DFT results

PBE0 predicts that a complex of B on the Si site and an O interstitial in beta-Si$_3$N$_4$ (space group P6$_3$/m, #176) (remark: the host may rearrange around B_Si–O_i(-3); B_Si–O_i can rearrange into a lower defect) has an ε(−1/−3) − E$_v$ of 3.44 eV.
DFT (PBEsol) predicts that trigonal Zn$_7$HgSe$_7$Te (space group P3m1, #156) (-1% [0001] uniaxial strain) has a strain energy E$_s$ of 0.783 meV atom⁻¹ and a uniaxial stress σ (positive in tension) of -0.965 GPa.
HSE06 + spin-orbit coupling predicts that p-type conduction in orthorhombic InAlO$_3$ (space group Pnma, #62) has a thermopower S with 1e+18 carriers/cm³ at 600 K of 818 uV/K, a thermopower S with 1e+19 carriers/cm³ at 600 K of 620 uV/K, a thermopower S with 1e+20 carriers/cm³ at 600 K of 422 uV/K and a thermopower S with 1e+21 carriers/cm³ at 600 K of 232 uV/K.
r2SCAN meta-GGA predicts that Mn3AlB4 (space group Pmmm) has an average volume per atom of 8.9 Å^3/atom.